Computed values

| Formula | Symmetry | Theory | Result |
|---|---|---|---|
| Mg4Bi2O | I4/mmm | r2SCAN meta-GGA | unit cell volume 282.3 Å³; number of atoms in the cell 14 |
| Sr2PbTiO6 | Fm-3m | DFT-LDA | unit cell volume 526.5 Å³; number of formula units Z 4 |
| NiSe | P42/mmc | HSE06 hybrid DFT | unit cell volume 74.84 Å³; number of formula units Z 2; volume per atom 18.71 Å³ |
| AuCu | Pm-3m | PBEsol+SOC | unit cell volume (Z = 1) 28.26 Å³; volume per atom 14.13 Å³ |